formula; symmetry; functional; result
Zn2Al; Fm-3m; hybrid DFT (HSE06); "unit-cell volume (Z = 4) 221.4 Å³; volume per atom 18.45 Å³"
Zr2MoSi2; P4/mbm; DFT (r2SCAN); unit-cell volume (10 atoms) 171.2 Å³
TaPd5Al4; P4/mmm; PET-OMat-S (machine-learned potential); "unit-cell volume 149.1 Å³; number of formula units Z 1"
dicobalt silicide (Co2Si); Fm-3m; DFT (PBE); "unit-cell volume 147.7 Å³; number of formula units Z 4"
Co3Mn3W2O12; P1; r2SCAN+U; "unit-cell volume 222.8 Å³; number of formula units Z 1"
ScIr3B4; P6_3/m; DFT (r2SCAN); "unit-cell volume 172.0 Å³; number of formula units Z 2"
rock-salt neptunium phosphide; -; MACE-MPA-0 (machine-learned potential); "unit-cell volume 176.8 Å³; number of formula units Z 4; volume per atom 22.09 Å³"
C6H11NS5; P1; r2SCAN+D3(BJ); unit-cell volume (23 atoms) 268.8 Å³
InGa3O6; R3; DFT (PBE); "unit-cell volume (hexagonal axes) 325.1 Å³; number of formula units Z 3; volume per atom 10.84 Å³"
TiVGe2Si2; C2; MACE-MPA-0 (machine-learned potential); "unit-cell volume 172.1 Å³; number of atoms in the cell 12"
Cu2ZnCdV2O8; C2/m; r2SCAN+D3(BJ); "unit-cell volume 322.9 Å³; number of formula units Z 2"
CrAl3; I4/mmm; PET-OMat-S (machine-learned potential); "unit-cell volume 115.9 Å³; number of atoms in the cell 8"